CaCdO<sub>2</sub> (space group #123) by PET-OMAD-S (machine-learned potential) => average linear CTE at room temperature 12.13 ×10⁻⁶ K⁻¹, Grüneisen parameter at room temperature 1.639, isobaric heat capacity at room temperature 88.72 J/(mol K), entropy at 298.15 K 99.68 J/(mol K)
Na<sub>2</sub>MgF<sub>4</sub> (space group #55) by PET-MAD, by thermodynamic integration => uMLIP-predicted melting point 972 K, latent heat of fusion (universal MLIP) 74.9 kJ/mol, relative volume change upon melting from a universal machine-learning interatomic potential 11.5 %